LaAuGaAl2 (space group Imm2) was studied in DFT (r2SCAN), where its cell volume V equals 207.1 Å³, its number of formula units Z equals 2 and its volume per atom equals 20.71 Å³.
Within PBE+U, Rb3NiO3 (space group P2_1/c) is found to have a volume of the conventional unit cell of 575.1 Å³, a number of atoms in the cell of 28 and a volume per atom of 20.54 Å³.